Computed values

compound	space group	functional	volume per atom [Å^3/atom]
monoclinic sodium lithium gold oxide NaLi₄AuO₄	C2/m, no. 12	DFT (r2SCAN)	10.8